Task: estimate the DFT (r2SCAN) result for ZrHf2N in Immm.
Answer: cell volume V (Z = 2) 141.4 Å³